DFT results

ruthenium palladium nickel boride (RuPdNi2B2) in #42 was studied in SevenNet-l3i5 (machine-learned potential), where its conventional cell volume (Z = 4) equals 247.1 Å³.
titanium tungsten vanadium oxide (Ti2WVO8) in #8 was studied in PBEsol, where its conventional cell volume equals 289.3 Å³, its number of formula units Z equals 2 and its volume per atom equals 12.05 Å³.
Within r2SCAN, lanthanum gallium carbide (LaGaC) in #12 is found to have a conventional cell volume of 245.6 Å³, a number of formula units Z of 4 and a volume per atom of 20.47 Å³.
MnB2SnO6 in R-3 was studied in PBE+U, where its volume of the unit cell (hexagonal axes) equals 315.6 Å³, its number of atoms in the cell equals 30 and its volume per atom equals 10.52 Å³.
bismuth tin telluride (BiSn2Te4) in #166 was studied in PBEsol, where its unit cell volume (hexagonal axes) equals 669.9 Å³ and its number of formula units Z equals 3.
aluminum gallium sulfide (AlGaS3) in #9 was studied in SevenNet-0 (machine-learned potential), where its cell volume V (20 atoms) equals 503.9 Å³ and its volume per atom equals 25.19 Å³.
intermetallic Mn2RuPt9 in #123 was studied in r2SCAN, where its unit cell volume equals 181.0 Å³, its number of formula units Z equals 1 and its volume per atom equals 15.08 Å³.
lanthanum zinc arsenide (LaZn2As2) in #164 was studied in r2SCAN, where its unit cell volume (Z = 1) equals 110.1 Å³.
Within r2SCAN, Hg4SnGeSe8 in #5 is found to have a volume of the conventional unit cell of 787.6 Å³, a number of formula units Z of 2 and a volume per atom of 28.13 Å³.
intermetallic MoPd8 in #139 was studied in PBEsol, where its volume of the conventional unit cell equals 261.5 Å³ and its number of formula units Z equals 2.
zirconium titanium tin selenide (ZrTiSnSe6) in #156 was studied in HSE06+D3, where its unit cell volume equals 224.9 Å³ and its number of atoms in the cell equals 9.
Au2NpBr6 in C2/c was studied in r2SCAN+rVV10, where its unit-cell volume equals 1150 Å³ and its number of atoms in the cell equals 36.
chromium vanadium sulfide (CrVS3) in #163 was studied in r2SCAN, where its volume of the unit cell (Z = 4) equals 350.2 Å³ and its volume per atom equals 17.51 Å³.
strontium iron titanium oxide (SrFe2TiO6) in #123 was studied in CHGNet 0.3.0 (machine-learned potential), where its unit-cell volume (Z = 1) equals 112.1 Å³ and its volume per atom equals 11.21 Å³.
Within r2SCAN+U+rVV10, Rb2CuBr3Cl in #71 is found to have a cell volume V of 421.3 Å³ and a number of atoms in the cell of 14.
Within r2SCAN, Sr16Al24O48Se3Br in #216 is found to have a unit cell volume of 6514 Å³, a number of formula units Z of 4 and a volume per atom of 17.70 Å³.
Cs2SnBrCl3I2 in Cm was studied in HSE06, where its volume of the unit cell (Z = 4) equals 1434 Å³.
intermetallic RuRh8 in #139 was studied in r2SCAN, where its volume of the conventional unit cell equals 246.6 Å³, its number of atoms in the cell equals 18 and its volume per atom equals 13.70 Å³.
Cs4ZrTe3Se in #62 was studied in r2SCAN+rVV10, where its volume of the unit cell equals 1706 Å³, its number of atoms in the cell equals 36 and its volume per atom equals 47.39 Å³.
CuAu-ordered GaInSb2 in P-4m2 was studied in PBEsol, where its cell volume equals 125.8 Å³, its number of formula units Z equals 1 and its volume per atom equals 31.45 Å³.
CdZn3SiO6 in #160 was studied in HSE06, where its volume of the conventional unit cell (hexagonal axes) equals 374.6 Å³ and its number of formula units Z equals 3.
Within r2SCAN, CaGa2AsPO7 in #146 is found to have a volume of the conventional unit cell (hexagonal axes) of 540.8 Å³, a number of formula units Z of 3 and a volume per atom of 15.02 Å³.
Within r2SCAN, Li2NiGeO4 in #91 is found to have a unit-cell volume (32 atoms) of 277.8 Å³.
Within PET-OMat-S (machine-learned potential), intermetallic SrPtCuZn in #160 is found to have a volume of the conventional unit cell (hexagonal axes) of 265.4 Å³ and a number of formula units Z of 3.
yttrium platinum arsenide (Y3Pt4As4) in #71 was studied in r2SCAN, where its volume of the conventional unit cell equals 433.8 Å³ and its number of formula units Z equals 2.
Within r2SCAN, intermetallic AgCu4NiAl2 in #6 is found to have a volume of the conventional unit cell (Z = 1) of 101.2 Å³.
Within PBE, A-type Lu2O3 is found to have a unit cell volume (5 atoms) of 63.41 Å³.
NiPd4Au3 in I4/mmm was studied in r2SCAN, where its unit cell volume equals 247.8 Å³ and its number of atoms in the cell equals 16.
Within PBEsol, sodium cobalt oxide (NaCoO2) in #59 is found to have a unit cell volume (Z = 2) of 76.38 Å³.
Within PBE, BaFeO2F in #20 is found to have a cell volume V of 336.4 Å³ and a number of formula units Z of 4.
Within r2SCAN+rVV10, silver gold iodide (Ag2AuI4) in #111 is found to have a unit-cell volume (7 atoms) of 240.7 Å³.
SrAlInSnO6 in R3 was studied in PBEsol, where its unit cell volume (hexagonal axes) equals 365.1 Å³ and its number of atoms in the cell equals 30.